Simulation summary

Hf4GaC3 (space group P63/mmc) / DFT (PBEsol) / formation energy -0.95 eV per atom
CuK<sub>4</sub>NaO<sub>2</sub>Se (space group #123) / r2SCAN+rVV10 / quadrupole coupling size (Na) 10.0 MHz / highest NQR line (Na) 5.02 MHz / field gradient Vzz (Cu) -9.96 ×10²¹ V/m² / field gradient's asymmetry (Cu) 0.00 / quadrupole coupling size (Cu) 53.0 MHz / highest NQR line (Cu) 26.5 MHz
AsBaPd (space group #187) / r2SCAN+rVV10 / bulk modulus 68 GPa
Bi<sub>2</sub>MgO<sub>6</sub>Sn (space group #146), 300 K / DFT (r2SCAN) / frequency below which heat is carried in 100 nm grains (50%) 50 cm-1 / frequency below which heat is carried in 100 nm grains (90%) 162 cm-1
Ca16Fe5Ti11O47 (space group P1) / r2SCAN+U / magnetisation 0.065 T / spin polarisation at Fermi level 40 %
H<sub>2</sub>I<sub>3</sub>O<sub>9</sub>Rb (space group #1), vacancy on the rubidium sublattice, 1a site at x = 0, y = 0, z = 0, in equilibrium with the competing phases the host would decompose into / r2SCAN with HSE06 band edges (remark: further charges may be stable) / formation energy with Fermi level at valence band top (charge 0) 1.43 eV / formation energy with Fermi level at valence band top (charge -1) 2.48 eV
C<sub>2</sub>SbSnZr<sub>4</sub> (space group #187) / DFT (PBEsol) / elastic constant C33 245.7 GPa / elastic constant C44 104.4 GPa / Poisson's ratio (Hill average) 0.282 / longitudinal speed of sound in a polycrystal 5.640 km/s / transverse speed of sound in a polycrystal 3.105 km/s / elastic Debye temperature 396.5 K
Sn4Se3Te, sheet, on the lattice of Ge4Se3Te / HSEsol (remark: doubtful: the cells may differ in a second way, such as a distortion that only some of them made, so their differences needn't come from the stated change) / mean electron effective mass 0.42 electron masses
C<sub>3</sub>PbSi<sub>3</sub>Sn (space group #6), under biaxial strain of +2% in the (001) plane, other dimensions fixed / DFT (r2SCAN) / lowest optical phonon at the zone centre (negative if imaginary) 71.00 cm⁻¹
BiFr<sub>3</sub> (space group #225) / r2SCAN+SOC / calculated band gap 0.00 eV
NOSe<sub>2</sub>Tb<sub>3</sub> (space group #12), vacancy on the nitrogen sublattice / DD-RSH-CAM (remark: further charges may be stable; 4f levels left out) / transition level above valence band (+3/+2) 1.39 eV / transition level below conduction band (+3/+2) 1.89 eV / transition level above valence band (+2/+1) 2.03 eV / transition level below conduction band (+2/+1) 1.26 eV
GeKNO (space group #29) / DFT (r2SCAN) / largest Pockels coefficient 0.78 pm/V / largest n3r 5.25 pm/V / largest n3r over the permittivity along the field 0.72 pm/V